First-principles data

Within GGA-PBEsol, La1 O3 Sc1 (space group #155) is found to have a unit cell volume (hexagonal axes) of 423.2 Å³, a number of atoms in the cell of 30 and a volume per atom of 14.11 Å³.

Within rev-vdW-DF2, Hf2TiS6 (space group C2/m) is found to have a unit cell volume (Z = 2) of 378.7 Å³.

Ti3Se5S (space group P31m) was studied in HSE06+D3(BJ), where its volume of the unit cell equals 178.9 Å³ and its number of formula units Z equals 1.

Ca1 Cs1 F6 Sc1 (space group #74) was studied in r²SCAN, where its conventional cell volume equals 686.9 Å³, its number of formula units Z equals 4 and its volume per atom equals 19.08 Å³.

Ca4 La1 Y3 Zn4 (space group #8) was studied in SevenNet-0 (machine-learned potential), where its volume of the conventional unit cell (Z = 2) equals 689.4 Å³.

Within HSE, Ca2 S3 Y1 (space group #164) is found to have a unit cell volume (Z = 1) of 132.8 Å³.

Within GFN1-xTB (tight binding), Nb8 Ta1 (space group #71) is found to have a conventional cell volume (Z = 2) of 338.0 Å³.

Ni3PtB (space group Pm-3m) was studied in r²SCAN, where its unit cell volume equals 55.00 Å³ and its number of formula units Z equals 1.

Na1 S6 V1 W2 (space group #193) was studied in r²SCAN+rVV10, where its conventional cell volume (20 atoms) equals 387.8 Å³.

Within PET-OMAD-S (machine-learned potential), anatase HfO₂ (space group #141) is found to have a unit cell volume (12 atoms) of 165.5 Å³.

Within GGA-PBEsol, Al1 Nb6 Pt1 (space group #200) is found to have a cell volume V of 135.1 Å³ and a number of formula units Z of 1.

Within r²SCAN, Ti3Cu4Ge2 (space group P-62m) is found to have a cell volume (Z = 1) of 125.9 Å³ and a volume per atom of 13.99 Å³.

Within GGA-PBEsol, MoSi2-type Hf₂Cu (space group #139) is found to have a unit-cell volume of 108.1 Å³ and a number of atoms in the cell of 6.

Within PET-OMAD-S (machine-learned potential), Ga2 N5 Sc3 (space group #166) is found to have a cell volume V (hexagonal axes) of 313.3 Å³ and a number of formula units Z of 3.

LaPt (space group Cmcm) was studied in r²SCAN, where its unit cell volume (8 atoms) equals 202.2 Å³.

BaMg4SiAs2 (space group P4/mmm) was studied in r²SCAN+rVV10, where its cell volume V equals 191.8 Å³ and its number of atoms in the cell equals 8.